DFT results

monoclinic Hf$_2$FeSi$_2$ (C2/m, No. 12) / DFT (r2SCAN) / net magnetic moment per f.u. 0.00 μB
orthorhombic MgAl$_2$SiP$_4$ (Pmc2$_1$, No. 26) / DFT (r2SCAN) / net magnetic moment 0.00 μB/formula unit
SrPd (Pm-3m) / DFT (r2SCAN) / total spin moment 0.00 μB/formula unit
TlPbNpBr6 (Cc) / r²SCAN+rVV10 / total magnetic moment per formula unit 0.00 μB
hexagonal RuIrSn$_6$ (P6$_3$/mmc, No. 194) / DFT (r2SCAN) / magnetic moment per formula unit 0.00 μB
mackinawite (FeS) (P4/nmm) / r²SCAN+rVV10 / net magnetic moment per f.u. 0.00 μB
SrMgCuF8 (Cm) / r²SCAN0 (remark: another spin order may be lower) / net magnetisation 1.00 μB per formula unit
orthorhombic OsCl$_2$F$_2$ (Cmmm, No. 65) / r²SCAN+rVV10 / magnetic moment 0.00 μB/formula unit
orthorhombic HfMoN$_2$ (Pnma, No. 62) / DFT (r2SCAN) / magnetic moment per formula unit 0.00 μB
monoclinic Tl$_2$SnCl$_4$F$_2$ (C2/m, No. 12) / HSE06+D3 / total spin moment 0.00 μB per formula unit
orthorhombic GdLuTi$_4$Ir$_4$ (Cmmm, No. 65) / hybrid DFT (HSE06) (remark: another spin order may be lower) / net magnetic moment per f.u. 9.14 μB
orthorhombic LaScS$_3$ (Pnma, No. 62) / DFT (PBE) / total magnetic moment 0.00 μB per formula unit
monoclinic LiSbO$_2$ (C2/c, No. 15) / r²SCAN+rVV10 / total spin moment 0.00 μB/formula unit
tetragonal TiAu$_2$Ga (P4/mmm, No. 123) / DFT (r2SCAN) (remark: another spin order may be lower) / magnetic moment 1.03 μB/formula unit
tetragonal NaMn$_2$PtAs (P4/nmm, No. 129) / DFT (r2SCAN) / total magnetic moment per formula unit 0.00 μB
Sr2ZnTeO6 (C2/m) / DFT (r2SCAN) / magnetic moment per formula unit 0.00 μB
Co2Ni5Al (I4/mmm) / DFT (r2SCAN) / magnetic moment per formula unit 6.07 μB
PbSn3As4 (Cmmm) / DFT (r2SCAN) / total spin moment per formula unit 0.00 μB
orthorhombic MnSe$_2$ (Cmce, No. 64) / r²SCAN+rVV10 / magnetic moment 3.01 μB/formula unit
monoclinic Sc$_7$ZrV$_7$O$_{29}$(CO$_3$) (Cm, No. 8) / hybrid DFT (HSE06) / total spin moment 0.00 μB/formula unit
monoclinic Na$_2$S$_2$O$_7$ (C2, No. 5) / HSEsol / magnetic moment per formula unit 0.00 μB
tetragonal Cu$_2$CoSiTe$_4$ (I$\bar{4}$2m, No. 121) / DFT (r2SCAN) (remark: not the ground state) / net magnetic moment 2.96 μB/formula unit
Ti2GeN (P63/mmc) / DFT (r2SCAN) / total magnetic moment per formula unit 0.00 μB
tetragonal Cs$_6$Ta$_3$Ni$_3$Zn$_4$As$_{10}$ (P$\bar{4}$m2, No. 115) / DFT (r2SCAN) / total magnetic moment per formula unit 0.00 μB